Simulation summary

HSE run on Cs2NaLiTeSe (space group I212121) (remark: doubtful: it includes the strain energy of another functional's geometry) finished: ΔE_mix vs. P4̄m2 Cs₂NaLiTe₂ and P4̄m2 Cs₂NaLiSe₂ = 10.20 meV per atom